DFT results

- P4/nmm Ba2OTe(001) on P63/mmc MoTe2(0001): r2SCAN+rVV10 with HSE06 band edges VBO (Ba2OTe − MoTe2) 0.24 eV, CBO (Ba2OTe − MoTe2) 1.45 eV